Simulation summary

## largely disordered HfRu on a-ZrO2, with 2 interfacial O atoms per nm²
r2SCAN with HSE06 band edges results
remark: a learned potential made the glass; doubtful
hole barrier: 3.982 eV

## crystalline TiN on a-HfO2, with 7 interfacial O atoms per nm²
r2SCAN with HSE06 band edges results
remark: a learned potential made the glass; doubtful
hole barrier: 2.426 eV

## crystalline Ru3Pd on a-ZrO2, with 4.5 interfacial O atoms per nm²
r2SCAN with HSE06 band edges results
remark: a learned potential made the glass; doubtful
hole barrier: 2.846 eV

## Sb(0001)/BiOI monolayer junction
r2SCAN+rVV10 with HSE06 band edges results
remark: this method failed a lab check: a barrier's change between two contacts, against spectra
hole barrier: 2.31 eV